Computed values

We ran r2SCAN meta-GGA on a neutral Zr-on-Nb antisite defect in NbZrSb [I4/mmm, #139] (30-atom supercell, referenced to the pure elements) and found that its formation energy is -0.38 eV.
When Al2GaBAs4 [R3m, #160] is calculated with HSE06 hybrid DFT, the electron effective mass is 0.13 m_e.
We ran PBEsol+DMFT on γ′-trinickel aluminide and found that its largest lasting moment of a d shell in the paramagnet is 0.151 μB and its largest instantaneous moment of a d shell is 0.999 μB.
When C9H12BIO5 [P-1, #2] is calculated with r²SCAN+rVV10 shifted to the HSE06 gap, the refractive index at 589 nm (at 38° from b) is 1.59, the refractive index at 589 nm (at 29° from a) is 1.82 and the refractive index at 589 nm (at 9° from c) is 1.95.